[r2SCAN] In4Sn3O12 in P-1, no. 2: total spin moment = 0.00 μB/formula unit
[r2SCAN+U+rVV10] CuCoVO4 in Imma: magnetic moment = 0.00 μB/formula unit
[r2SCAN] iron antimonate (FeSbO4) in I4_1md, no. 109: magnetic moment per formula unit = 0.00 μB
[r2SCAN] actinium phosphide (AcP) in P6_3/mmc, no. 194: magnetic moment = 0.00 μB/formula unit
[r2SCAN] Y2Co5Ge4 in Fmmm: net magnetic moment = 0.00 μB per formula unit
[PBE] FeNiTi2O6 in R3 (remark: another spin order may be lower): net magnetic moment = 6.0 μB per formula unit
[PBE] Sr2RuFeO6 in P4/mmm, no. 123 (remark: other calculations of this phase find no net moment): total magnetic moment = 4.44 μB per formula unit
[HSE06] AcCuTeO6 in P312, no. 149 (remark: other calculations of this phase find no net moment): net moment per formula unit = 2.00 μB
[r2SCAN] Ce2S2Te in P-3m1, no. 164 (remark: other calculations of this phase find no net moment): net magnetisation = 2.0 μB per formula unit
[r2SCAN] IrZnGa in Fdd2, no. 43: net moment per formula unit = 0.00 μB
[r2SCAN+rVV10] Tl4V2O7 in P-3m1: net moment = 0.00 μB/formula unit
[HSE06] TbSH in P4/nmm (remark: another spin order may be lower): magnetic moment per formula unit = 6.00 μB